Computed values

DFT-r2SCAN gives the (10-10) surface of AlPO4-31 (space group R-3) (ending in O (out of 4 O) over AlPO, O, 3 O (out of 4 O) and AlPO3) an outward relaxation of surface O atoms relative to the slab center of 0.06 Å.